Computed values

Within DFT-r2SCAN, a (011)-oriented surface of ZnCoPdO4 (space group Imma) (outermost layer a half-occupied layer of Pd, subsurface Zn, from the bulk band edges) is found to have a surface IP of 4.8 eV.

Within DFT-PBEsol, a (010)-oriented surface of barytocalcite BaCaC2O6 (10.4 Å thick film) is found to have a surface IP of 6.1 eV.

A (110)-oriented surface of Mg3TeSe2 (space group Cmc2_1) was studied in DFT-r2SCAN, where its surface IP equals 6.4 eV.

Within DFT-r2SCAN, the (110) surface of Nd3ReO7 (space group Cmcm) (ending in O over O and Nd, from the bulk band edges) (remark: 4f levels left out) is found to have a surface IP of 2.6 eV.

A (21-1)-oriented surface of In7GaO12 (space group C2/c) (outermost layer 3 O, subsurface 2 O, from the bulk band edges) was studied in DFT-HSE06, where its surface IP equals 7.5 eV.

Within DFT-HSE06, a (10-1)-oriented surface of Ca2MnHfO6 (space group P2_1/c) (outermost layer O, subsurface O and O, from the bulk band edges) is found to have a surface IP of 7.2 eV.

Within DFT-HSE06, a (201)-oriented surface of dithorium oxide phosphate (Th2O(PO4)2) (space group Cmce) (outermost layer O (out of ThO), subsurface a half-occupied layer of O, OP, Th (out of ThO) and O, from the bulk band edges) is found to have a surface IP of 8.5 eV.

A (102)-oriented surface of Al4C2SeS (space group I-4) (outermost layer Al, subsurface Al2C2SeS, from the bulk band edges) was studied in DFT-r2SCAN, where its surface IP equals 5.9 eV.